| Compound | Symmetry | Method | Unit cell volume (12 atoms) [Å³] |
|---|---|---|---|
| hexagonal Cd3S2Te | P6_3mc | Stillinger-Weber (force field) | 331.1 |